First-principles data

[r2SCAN meta-GGA] Ge2MgMn2Sr (space group P4/nmm, no. 129): mass density = 4.64 g/cm^3, formation energy ΔE_cp relative to the most competing phases = 59 meV/atom, cohesion energy = 3.35 eV atom⁻¹
[GGA-PBE] HfN3TiZr(010) slab (space group Imm2, no. 44), 9.0 Å film: mean nearest-neighbour distance = 2.145 Å, distance between the top and bottom atomic planes of the slab = 6.848 Å, shortest interatomic distance = 2.056 Å